DFT results

Ru₃YbBa₄O₁₂ (No. 8), calculated at 300 K
functional: r2SCAN meta-GGA
frequency at which the normalised accumulated lattice thermal conductivity reaches 50%: 52 1/cm
frequency at which the normalised accumulated lattice thermal conductivity reaches 90%: 175 1/cm

ordered Sn₀.₂₅Ge₀.₇₅S (No. 6), calculated at 600 K
functional: r2SCAN+rVV10
frequency at which the normalised accumulated lattice thermal conductivity reaches 50%: 51 1/cm
frequency at which the normalised accumulated lattice thermal conductivity reaches 90%: 119 1/cm

NiMnTi2O6 (R3), at 600 K
functional: r2SCAN+U
frequency at which the normalised accumulated lattice thermal conductivity reaches 50%: 77 1/cm
frequency at which the normalised accumulated lattice thermal conductivity reaches 90%: 217 1/cm

BaSrMgTe3 (Pnma), at 300 K
functional: r2SCAN+rVV10
frequency at which the normalised accumulated lattice thermal conductivity reaches 50%: 36 1/cm
frequency at which the normalised accumulated lattice thermal conductivity reaches 90%: 87 1/cm

OsYBa₂O₆ (No. 225), calculated at 600 K
functional: r2SCAN meta-GGA
frequency at which the normalised accumulated lattice thermal conductivity reaches 50%: 81 1/cm
frequency at which the normalised accumulated lattice thermal conductivity reaches 90%: 239 1/cm

LiNdP4N8 (Pnma), at 300 K
functional: r2SCAN meta-GGA
frequency at which the normalised accumulated lattice thermal conductivity reaches 50%: 72 1/cm
frequency at which the normalised accumulated lattice thermal conductivity reaches 90%: 277 1/cm

Ca₂TeF₂ (No. 139), calculated at 300 K
functional: r2SCAN meta-GGA
frequency at which the normalised accumulated lattice thermal conductivity reaches 50%: 67 1/cm
frequency at which the normalised accumulated lattice thermal conductivity reaches 90%: 264 1/cm

Cr₂AgSe₄ (No. 227), calculated at 600 K
functional: r2SCAN meta-GGA
frequency at which the normalised accumulated lattice thermal conductivity reaches 50%: 33 1/cm
frequency at which the normalised accumulated lattice thermal conductivity reaches 90%: 104 1/cm

α-GeTe (No. 160), calculated at 300 K
functional: r2SCAN+rVV10
frequency at which the normalised accumulated lattice thermal conductivity reaches 50%: 56 1/cm
frequency at which the normalised accumulated lattice thermal conductivity reaches 90%: 126 1/cm

211 MAX phase AlTi₂C, calculated at 600 K
functional: r2SCAN meta-GGA
frequency at which the normalised accumulated lattice thermal conductivity reaches 50%: 168 1/cm
frequency at which the normalised accumulated lattice thermal conductivity reaches 90%: 262 1/cm

gamma-eucryptite (LiAlSiO4) (Pc), at 600 K
functional: r2SCAN meta-GGA
frequency at which the normalised accumulated lattice thermal conductivity reaches 50%: 71 1/cm
frequency at which the normalised accumulated lattice thermal conductivity reaches 90%: 221 1/cm

FeSr₂O₃ (No. 71), calculated at 300 K
functional: r2SCAN+U
frequency at which the normalised accumulated lattice thermal conductivity reaches 50%: 78 1/cm
frequency at which the normalised accumulated lattice thermal conductivity reaches 90%: 215 1/cm

BeMgSi₂P₄ (No. 82), calculated at 300 K
functional: r2SCAN meta-GGA
frequency at which the normalised accumulated lattice thermal conductivity reaches 50%: 87 1/cm
frequency at which the normalised accumulated lattice thermal conductivity reaches 90%: 187 1/cm

AgSiF6 (P-1), at 300 K
functional: r2SCAN meta-GGA
frequency at which the normalised accumulated lattice thermal conductivity reaches 50%: 51 1/cm
frequency at which the normalised accumulated lattice thermal conductivity reaches 90%: 248 1/cm

CoNi₂TeO₆ (No. 146), calculated at 300 K
functional: r2SCAN+U
frequency at which the normalised accumulated lattice thermal conductivity reaches 50%: 69 1/cm
frequency at which the normalised accumulated lattice thermal conductivity reaches 90%: 142 1/cm

Be3Mn4Ge3O12S (P-43n), at 300 K
functional: r2SCAN+U
frequency at which the normalised accumulated lattice thermal conductivity reaches 50%: 48 1/cm
frequency at which the normalised accumulated lattice thermal conductivity reaches 90%: 101 1/cm

argutite (GeO₂), calculated at 600 K
functional: r2SCAN meta-GGA
frequency at which the normalised accumulated lattice thermal conductivity reaches 50%: 143 1/cm
frequency at which the normalised accumulated lattice thermal conductivity reaches 90%: 353 1/cm

ScYGe₂O₇ (No. 5), calculated at 300 K
functional: r2SCAN meta-GGA
frequency at which the normalised accumulated lattice thermal conductivity reaches 50%: 74 1/cm

VCa₂O₃ (No. 71), calculated at 300 K
functional: r2SCAN+U
frequency at which the normalised accumulated lattice thermal conductivity reaches 50%: 91 1/cm
frequency at which the normalised accumulated lattice thermal conductivity reaches 90%: 243 1/cm

Ge₂ON₂ (No. 44), calculated at 300 K
functional: r2SCAN meta-GGA
frequency at which the normalised accumulated lattice thermal conductivity reaches 50%: 88 1/cm
frequency at which the normalised accumulated lattice thermal conductivity reaches 90%: 200 1/cm

sarcopside-type Co₃P₂O₈, calculated at 300 K
functional: r2SCAN+U
frequency at which the normalised accumulated lattice thermal conductivity reaches 50%: 66 1/cm
frequency at which the normalised accumulated lattice thermal conductivity reaches 90%: 167 1/cm

Mg3SeS2 (Immm), at 600 K
functional: r2SCAN meta-GGA
frequency at which the normalised accumulated lattice thermal conductivity reaches 50%: 64 1/cm
frequency at which the normalised accumulated lattice thermal conductivity reaches 90%: 193 1/cm

K₃MoO₇P (No. 12), calculated at 300 K
functional: r2SCAN meta-GGA
frequency at which the normalised accumulated lattice thermal conductivity reaches 50%: 43 1/cm

TiOBr (No. 59), calculated at 300 K
functional: r2SCAN+U+rVV10
frequency at which the normalised accumulated lattice thermal conductivity reaches 50%: 75 1/cm
frequency at which the normalised accumulated lattice thermal conductivity reaches 90%: 334 1/cm